Calculated properties

We ran DFT (r2SCAN) on YAl3O6 (C2/c) and found that its cell volume V is 426.4 Å³, its number of atoms in the cell is 40 and its volume per atom is 10.66 Å³. When LiBiO3 (R-3c) is calculated with DFT-PBE, the conventional cell volume (hexagonal axes, 30 atoms) is 372.1 Å³.